Calculated properties

cubic Laves phase CaNi$_{2}$ was studied in r²SCAN, where its mean Bader charge on calcium atoms equals 1.25 e and its mean Bader charge on nickel atoms equals -0.63 e.
Sr4AsNTe (Cmcm) was studied in r²SCAN+rVV10, where its mean Bader charge on strontium atoms equals 1.40 e, its mean Bader charge on arsenic atoms equals -2.08 e, its mean Bader charge on nitrogen atoms equals -2.00 e and its mean Bader charge on tellurium atoms equals -1.54 e.
LaPd$_{4}$CuSn$_{2}$ (R$\bar{3}$m) was studied in r²SCAN, where its mean Bader charge on lanthanum atoms equals 1.59 e, its mean Bader charge on palladium atoms equals -0.70 e, its mean Bader charge on copper atoms equals 0.22 e and its mean Bader charge on tin atoms equals 0.48 e.
Within r²SCAN, YMg6Ag6 (Immm) is found to have a mean Bader charge on yttrium atoms of 1.51 e, a mean Bader charge on magnesium atoms of 1.29 e and a mean Bader charge on silver atoms of -1.54 e.
Within r²SCAN, Y$_{2}$Au$_{4}$InAl$_{3}$ (P$\bar{4}$m2) is found to have a mean Bader charge on yttrium atoms of 1.79 e, a mean Bader charge on gold atoms of -2.17 e, a mean Bader charge on indium atoms of 0.28 e and a mean Bader charge on aluminum atoms of 1.60 e.
Within r²SCAN+U, ZnCr$_{2}$GeO$_{6}$ (R3) is found to have a mean Bader charge on zinc atoms of 1.37 e, a mean Bader charge on chromium atoms of 1.89 e, a mean Bader charge on germanium atoms of 2.49 e and a mean Bader charge on oxygen atoms of -1.27 e.
NbCrPt$_{2}$ (P4/mmm) was studied in r²SCAN, where its mean Bader charge on niobium atoms equals 1.29 e, its mean Bader charge on chromium atoms equals 0.80 e and its mean Bader charge on platinum atoms equals -1.05 e.
Pt5AuZn4 (P4/mmm) was studied in r²SCAN, where its mean Bader charge on platinum atoms equals -0.55 e, its mean Bader charge on gold atoms equals 0.02 e and its mean Bader charge on zinc atoms equals 0.68 e.
Within r²SCAN, La$_{2}$MgIr$_{3}$Al$_{4}$ (P$\bar{4}$m2) is found to have a mean Bader charge on lanthanum atoms of 1.53 e, a mean Bader charge on magnesium atoms of 1.49 e, a mean Bader charge on iridium atoms of -3.29 e and a mean Bader charge on aluminum atoms of 1.33 e.
Within r²SCAN+rVV10, C46H26Cl6 (P-1) is found to have a mean Bader charge on carbon atoms of -0.01 e, a mean Bader charge on hydrogen atoms of 0.06 e and a mean Bader charge on chlorine atoms of -0.19 e.
PtAl$_{3}$ (Cmcm) was studied in r²SCAN, where its mean Bader charge on platinum atoms equals -4.45 e and its mean Bader charge on aluminum atoms equals 1.48 e.
Within r²SCAN+rVV10, Ba$_{2}$SbTe$_{5}$ (I4mm) is found to have a mean Bader charge on barium atoms of 1.44 e, a mean Bader charge on antimony atoms of 0.33 e and a mean Bader charge on tellurium atoms of -0.64 e.